compound; symmetry; functional; remark; result
VGa; Cmmm; PET-OMAD-S (machine-learned potential); without LO-TO splitting; top optical phonon 291 cm⁻¹
KNiOs2O8; C2/m; r2SCAN+U; -; "field gradient Vzz (K) -3.87 ×10²¹ V/m²; field gradient's asymmetry (K) 0.46; quadrupole coupling size (K) 5.64 MHz; highest NQR line (K) 2.92 MHz; field gradient Vzz (Ni) -7.87 ×10²¹ V/m²; field gradient's asymmetry (Ni) 0.05"
CuAuSe2S2; P21/m; r²SCAN; -; "nearest neighbours (Se–S) 2.26 Å; nearest neighbours (Cu–S) 2.30 Å; nearest neighbours (Au–S) 2.39 Å; nearest neighbours (Cu–Se) 2.41 Å"
rhombohedral Tl2Cu3AcF12; No. 166; r²SCAN; -; "magnetisation 0.17 T; spin polarisation at Fermi level -100 %"